Simulation summary

Calculations on Zn2PBr (space group I-42d) (-1.5% strain along the [001] axis, no transverse cell relaxation) with DFT (PBEsol) yield an εs of 12.
With DFT (PBEsol), we obtain for CrAu2 (space group P63/mmc) (remark: not the ground state) a ρ_calc of 15.03 g cm⁻³, an average nearest-neighbor distance ⟨dNN⟩ of 2.735 angstrom, a lattice parameter a of 2.912 angstrom, a unit cell dimension c of 13.42 angstrom and an average Au-site bond length (12 nearest neighbors) of 2.871 angstrom.
With r2SCAN meta-GGA, we obtain for Cs3Ca2F7 (space group I4/mmm) a conduction-band effective mass parallel to the ab plane of 0.48 m_e and an electron effective mass along c of 0.71 m_e.
With r2SCAN meta-GGA, we obtain for Sc2CuC2 (space group I4/mmm) a calculated Eg of 0.0 eV.
Calculations on EuCoAs2 (space group Cmcm) with r2SCAN meta-GGA yield an E_form of -0.8 eV per atom.
With r2SCAN meta-GGA, we obtain for amorphous Si0.69Y0.31O1.342N0.335 (remark: a learned potential made the glass) a static dielectric constant of 9.107.
Calculations on HfF4 (space group P42/m) with r2SCAN meta-GGA yield an upper limit of the phonon spectrum of 649 1/cm, a frequency of the uppermost LO branch as q → 0 of 648 1/cm, an average phonon frequency ⟨ω⟩ of 303 1/cm, a TD derived from the average phonon frequency of 582 K, a width of the largest phonon bandgap of 60 1/cm and a phonon zero-point energy EZP of 56.4 meV atom⁻¹.
Calculations on Cu4ZnAl3 (space group Pmma) with r2SCAN meta-GGA yield a colour parameter L* of 87, a CIE a* of -1, a CIE 1976 b* coordinate of -2 and a CIELAB chroma C* of 2.
With AM05+U, we obtain for a neutral fluorine vacancy defect (VF) (site 2 of 2) in post-perovskite NaZnF3 (space group Cmcm) (supercell size: 30 atoms) a total spin moment per cell of 1 μB and a largest atomic spin magnetic moment of 0.143 μB.
With r²SCAN+rVV10 with HSE06 band edges, we obtain for Cmcm ZrSi2(010) on R-3m BaGeF6(10-10) (remark: this method failed a lab check: a barrier's change between two metals on one substrate) a Schottky barrier height for electrons of 1.17 eV and a Schottky barrier height for holes of 7.39 eV.
Calculations on Ce2NiF10·8H2O (space group P21/c) with r²SCAN+U+rVV10 shifted to the HSE06 gap yield a calculated absorption onset relative to the band gap of 0.19 eV, a photon energy hν at the 10 per micron onset of direct absorption of 4.08 eV, a direct optical absorption coefficient α at λ = 589 nm of 0.00 per μm and a maximum theoretical PV efficiency for a 0.5-micrometer-thick absorber (direct absorption only) of 10.8 %.
With r2SCAN meta-GGA, we obtain for SrHf4(AsO4)6 (space group R-3) a √⟨u_c²⟩ of O at 298 K of 0.130 angstrom and a root-mean-square displacement of oxygen perpendicular to the c axis at 298 K of 0.123 angstrom.